Computed values

Within r2SCAN meta-GGA, tetragonal Mg₄Rh₃Ag (I4/mmm, tetragonal) is found to have an avg. Bader charge (Mg) of 1.58 e, an avg. Bader charge (Rh) of -1.74 e and an avg. Bader charge (Ag) of -1.11 e. Within r2SCAN meta-GGA, orthorhombic Y₃Os₄Si₁₂ (Cmce, orthorhombic) is found to have an avg. Bader charge (Y) of 1.76 e, an avg. Bader charge (Os) of -1.57 e and an avg. Bader charge (Si) of 0.08 e. Within r2SCAN meta-GGA, ScRuGa (P-62m) is found to have an avg. Bader charge (Sc) of 1.53 e, an avg. Bader charge (Ru) of -1.40 e and an avg. Bader charge (Ga) of -0.13 e. Within r2SCAN meta-GGA, cubic Tl₂Ru₂O₇ (Fd3̄m, cubic) is found to have an avg. Bader charge (Tl) of 1.53 e, an avg. Bader charge (Ru) of 2.00 e and an avg. Bader charge (O) of -1.01 e. Within r2SCAN meta-GGA, B2 ZrRh is found to have an avg. Bader charge (Zr) of 1.58 e and an avg. Bader charge (Rh) of -1.58 e. orthorhombic SrCaZnGa (Amm2, orthorhombic) was studied in r2SCAN meta-GGA, where its avg. Bader charge (Sr) equals 1.27 e, its avg. Bader charge (Ca) equals 1.30 e, its avg. Bader charge (Zn) equals -1.16 e and its avg. Bader charge (Ga) equals -1.42 e. Within r2SCAN+rVV10, rhombohedral Ca₂IrAl (R3m, rhombohedral) is found to have an avg. Bader charge (Ca) of 1.11 e, an avg. Bader charge (Ir) of -3.67 e and an avg. Bader charge (Al) of 1.45 e. triclinic Pd₄Cu₂Ga (P1, triclinic) was studied in r2SCAN meta-GGA, where its avg. Bader charge (Pd) equals -0.26 e, its avg. Bader charge (Cu) equals 0.20 e and its avg. Bader charge (Ga) equals 0.66 e.